K3Ce2YO6 [C2/m] by r²SCAN+U -> total magnetic moment per formula unit 0.00 Bohr magnetons
brownmillerite (C4AF) by r2SCAN -> total magnetic moment per formula unit 0.00 Bohr magnetons
PtSnS [Pca21] by r²SCAN+rVV10 -> total magnetic moment per formula unit 0.00 Bohr magnetons
CoSeCl [P-3m1] by r²SCAN+rVV10 -> total magnetic moment per formula unit 0.00 Bohr magnetons